DFT results

Compound & Space group & Method & Result \\
\hline
Ti2VMn2C2 & #139 & r²SCAN & magnetic moment 0.00 μB/atom \\
Ca2Cu5Al5 & Pmmm & r²SCAN & unscreened plasma energy of free electrons 5.21 eV; least unscreened plasma energy over polarisations 4.85 eV; lowest plasmon 14.23 eV; plasmonic quality −ε1/ε2 at 633 nm 0.03; sunlight absorbed by an opaque piece 35 %; daylight through a 10 nm film 23 % \\